First-principles data

compound  space group  case  theory  remark  surface energy [J/m²]
ThRu2B2  Fddd  (011) surface  DFT (r2SCAN)  -  2.2
TaNb$_{2}$W$_{8}$ intermetallic  No. 12  (001) facet, 13.7 Å film  vdW-DF-cx  doubtful: it includes the strain energy of another functional's geometry  4.1
ZnAs  Pbca  (001) surface, ending in Zn over As  DFT (r2SCAN)  -  0.5
KCl3  P-1  (001) surface, 15.2 Å film  DFT (LDA)  doubtful: it includes the strain energy of another functional's geometry  0.1